Calculated properties

1. Ca8Pd2Bi (C2/m): r2SCAN energy above hull 91 meV/atom, cohesive energy 2.94 eV/atom, states at Fermi level 0.56 per eV per atom, unenhanced Sommerfeld coefficient 14.5 mJ/(mol K²), density 3.53 g/cm³, formation energy with spin-orbit coupling -0.462 eV/atom
2. Nb5Ga2As (I4/mcm): r2SCAN energy above hull 0.0 meV/atom, cohesive energy 5.62 eV/atom, states at Fermi level 0.25 per eV per atom, unenhanced Sommerfeld coefficient 4.72 mJ/(mol K²), density 8.41 g/cm³